Simulation summary

When CeNi5Si2 in Immm is calculated with r²SCAN, the mean Bader charge (Ce) is 1.50 e, the mean Bader charge (Ni) is -0.39 e and the mean Bader charge (Si) is 0.23 e.
We ran r²SCAN on Sc₂VB₆ in P6/mmm and found that its mean Bader charge (Sc) is 1.58 e, its mean Bader charge (V) is 1.28 e and its mean Bader charge (B) is -0.74 e.
When Ca2Rh3PdSb4 in P-4m2 is calculated with r²SCAN, the mean Bader charge (Ca) is 1.45 e, the mean Bader charge (Rh) is -0.85 e, the mean Bader charge (Pd) is -0.59 e and the mean Bader charge (Sb) is 0.06 e.
We ran r²SCAN on YAl2Si2 in P-3m1 and found that its mean Bader charge (Y) is 1.63 e, its mean Bader charge (Al) is 1.81 e and its mean Bader charge (Si) is -2.63 e.
We ran r²SCAN on Mg₃Cu₂Zn in P4/mmm and found that its mean Bader charge (Mg) is 1.55 e, its mean Bader charge (Cu) is -1.63 e and its mean Bader charge (Zn) is -1.40 e.
We ran r²SCAN on Sc₅Ir₄Zn in P4/mmm and found that its mean Bader charge (Sc) is 1.61 e, its mean Bader charge (Ir) is -1.73 e and its mean Bader charge (Zn) is -1.10 e.
When CoPd₂Au in P4/mmm is calculated with r²SCAN, the mean Bader charge (Co) is 0.50 e, the mean Bader charge (Pd) is -0.19 e and the mean Bader charge (Au) is -0.12 e.
We ran r²SCAN+rVV10 on Na2Ag2PuTe4 in C2/m and found that its mean Bader charge (Na) is 0.86 e, its mean Bader charge (Ag) is 0.05 e, its mean Bader charge (Pu) is 1.57 e and its mean Bader charge (Te) is -0.85 e.
We ran r²SCAN on CaMgTi₂O₆ in R3 and found that its mean Bader charge (Ca) is 1.59 e, its mean Bader charge (Mg) is 1.76 e, its mean Bader charge (Ti) is 2.31 e and its mean Bader charge (O) is -1.33 e.
When SrCu3 in Pmmn is calculated with r²SCAN, the mean Bader charge (Sr) is 1.34 e and the mean Bader charge (Cu) is -0.45 e.
We ran r²SCAN+rVV10 on NaPbInTe₃ in P2₁/m and found that its mean Bader charge (Na) is 0.85 e, its mean Bader charge (Pb) is 0.72 e, its mean Bader charge (In) is 0.80 e and its mean Bader charge (Te) is -0.79 e.
When Na₂In₂SiS₆ in Cc is calculated with r²SCAN, the mean Bader charge (Na) is 0.87 e, the mean Bader charge (In) is 1.36 e, the mean Bader charge (Si) is 2.70 e and the mean Bader charge (S) is -1.20 e.
We ran r²SCAN on CaMgAu2Sb2 in Pm and found that its mean Bader charge (Ca) is 1.41 e, its mean Bader charge (Mg) is 1.64 e, its mean Bader charge (Au) is -1.21 e and its mean Bader charge (Sb) is -0.32 e.
We ran r²SCAN+U on FrCoVF₆ in C2/m and found that its mean Bader charge (Fr) is 0.96 e, its mean Bader charge (Co) is 1.57 e, its mean Bader charge (V) is 2.13 e and its mean Bader charge (F) is -0.78 e.
We ran r²SCAN+rVV10 on diiodine hexaoxide in P-1 and found that its mean Bader charge (I) is 3.16 e and its mean Bader charge (O) is -1.05 e.
When Mg₆RhGa₂ in P-62m is calculated with r²SCAN, the mean Bader charge (Mg) is 1.46 e, the mean Bader charge (Rh) is -3.94 e and the mean Bader charge (Ga) is -2.41 e.